According to r2SCAN+U, NaLi2CrF6 (space group R3) has a volume of 10.8 Å³ per atom.